Cs2 Mg1 Se2 (space group Ibam) by QSGW => minimum direct band gap (QSGW) 5.39 eV